First-principles data

Ca6MoO8 (space group I4/mmm, No. 139) was studied in r²SCAN+U, where its highest phonon frequency equals 609 cm-1, its mean phonon frequency equals 315 cm-1, its Debye temperature of the mean phonon frequency equals 604 K, its widest phonon gap equals 0 cm-1, its zero point energy equals 58.5 meV/atom and its isochoric specific heat at 298 K equals 0.657 J/(g K).
ZnS2O6F2 (space group P-3) was studied in r²SCAN+rVV10, where its highest phonon frequency equals 1342 cm-1, its highest longitudinal phonon frequency at gamma equals 1342 cm-1, its mean phonon frequency equals 495 cm-1, its Debye temperature of the mean phonon frequency equals 949 K, its widest phonon gap equals 222 cm-1 and its zero point energy equals 92.0 meV/atom.
Within r²SCAN+rVV10, Ba2HfS4 (space group I4/mmm, No. 139) is found to have a highest phonon frequency of 474 cm-1, a highest longitudinal phonon frequency at gamma of 427 cm-1, a mean phonon frequency of 157 cm-1, a Debye temperature of the mean phonon frequency of 302 K, a widest phonon gap of 38 cm-1 and a zero point energy of 29.2 meV/atom.
Tl2MoO4 (space group C2, No. 5) was studied in r²SCAN, where its highest phonon frequency equals 905 cm-1, its highest longitudinal phonon frequency at gamma equals 903 cm-1, its mean phonon frequency equals 270 cm-1, its Debye temperature of the mean phonon frequency equals 518 K, its widest phonon gap equals 428 cm-1 and its zero point energy equals 50.2 meV/atom.